DFT results

Sc4Ni5Zn in P4/mmm
functional: DFT-r2SCAN
average QTAIM charge of Sc: 1.48 e
average QTAIM charge of Ni: -1.21 e
average QTAIM charge of Zn: 0.09 e